Compound  Symmetry  System  Method  Isotropic aggregate VS [km/s]  Debye temperature (elastic) [K]
InGaN2  R-3m, #166  under uniaxial strain of +2% in the [0001] direction  DFT (PBEsol)  3.361  501.2
BaSr2Hg3  P-3m1, #164  -  PET-OMAD-S (machine-learned potential)  1.421  148.9
HfSnO4  I4_1md, #109  -  PET-OMAD-S (machine-learned potential)  3.017  436.4
Si2N2O  Cmc21  at 8 GPa  DFT (PBEsol)  5.479  802.5